At the DFT-HSE06 level, Cu2FeGa (P4/mmm) (remark: other calculations of this phase find no net moment) shows a net magnetic moment of 2.81 μB per formula unit. At the DFT-r2SCAN level, Cu6In (P4/mmm) shows a net magnetic moment of 0.00 μB per formula unit. According to DFT-r2SCAN, Fe2O6PbSn (P4/mmm) (remark: another spin order may be lower) has a net magnetic moment of 7.84 μB per formula unit. According to DFT-PBEsol, ErI6K3 (Fm-3m) (remark: another spin order may be lower) has a net magnetic moment of 2.99 μB per formula unit. According to DFT-r2SCAN, Cu2O6SiSn (Pmm2) (remark: not the ground state; doubtful: it relaxed to a cell whose proportions differ from the given one's by over 8%) has a net magnetic moment of 2.0 μB per formula unit. According to r²SCAN+rVV10, In2MgSb2Te (Cmc21) has a net magnetic moment of 0.00 μB per formula unit. At the LDA+U level, NiIn2O4 (Imma) (remark: other calculations of this phase find no net moment) shows a net magnetic moment of 2.00 μB per formula unit. According to DFT-r2SCAN, Ag3Pt2 (R-3m) has a net magnetic moment of 0.00 μB per formula unit. At the mBEEF level, Cr3NPt (P-4m2) shows a net magnetic moment of 0.00 μB per formula unit. At the r²SCAN+rVV10 level, Eu2LaNSn (P4/mmm) shows a net magnetic moment of 13.99 μB per formula unit. At the r²SCAN+rVV10 level, C2HfLa2 (P-3m1) shows a net magnetic moment of 0.00 μB per formula unit. According to rMS-RPBEl, AuMn (Pm-3m) has a net magnetic moment of 0.00 μB per formula unit. According to r²SCAN+rVV10, Cl6Cs2NiTl (P4/mmm) has a net magnetic moment of 0.00 μB per formula unit. At the r²SCAN+rVV10 level, I6MgTi2 (R-3m) (remark: the magnetic order is undecided) shows a net magnetic moment of 0.00 μB per formula unit. At the DFT-r2SCAN level, BNb5Ru4 (C2/m) shows a net magnetic moment of 0.00 μB per formula unit. According to DFT-r2SCAN, BDyO3 (P-1) (remark: 4f moments left out) has a net magnetic moment of 0.00 μB per formula unit. At the DFT-r2SCAN level, alpha-O3Ti2 shows a net magnetic moment of 0.00 μB per formula unit. At the DFT-r2SCAN level, S3Te2 (P3221) shows a net magnetic moment of 0.00 μB per formula unit. According to DFT-PBEsol, Mn2Au (Cmcm) has a net magnetic moment of 0.00 μB per formula unit. At the DFT-r2SCAN level, Ag3AlLiZn (I4/mmm) shows a net magnetic moment of 0.00 μB per formula unit. According to DFT-r2SCAN, Er2GeRh3 (R-3m) (remark: 4f moments left out) has a net magnetic moment of 0.00 μB per formula unit. According to DFT-r2SCAN, Y3Zr4Rh6B8 (P6/mmm) has a net magnetic moment of 0.00 μB per formula unit. According to PBE+U, F7Mn3Na (Imma) has a net magnetic moment of 0.00 μB per formula unit. At the DFT-PBE level, Mn2Zr Laves phase (remark: other calculations of this phase find no net moment) shows a net magnetic moment of 1.07 μB per formula unit. At the DFT-HSE06 level, Cr5La5O14 (C2/c) shows a net magnetic moment of 0.00 μB per formula unit. According to DFT-r2SCAN, CdFe (P6/mmm) has a net magnetic moment of 0.00 μB per formula unit. At the DFT-HSE06 level, Rb2KInF6 (I4/m) shows a net magnetic moment of 0.00 μB per formula unit. At the r²SCAN+rVV10 level, CdMgP4Sn2 (I-4) shows a net magnetic moment of 0.00 μB per formula unit. According to revTPSS, Re3H (R-3c) has a net magnetic moment of 0.00 μB per formula unit. At the DFT-HSE06 level, FeHfNaTe4 (Cm) (remark: another spin order may be lower) shows a net magnetic moment of 1.04 μB per formula unit. At the r²SCAN+rVV10 level, NaCu3TiSe4 (P-43m) shows a net magnetic moment of 0.00 μB per formula unit. According to MS-B86bl, B2 AlFe (remark: other calculations of this phase find no net moment) has a net magnetic moment of 0.66 μB per formula unit.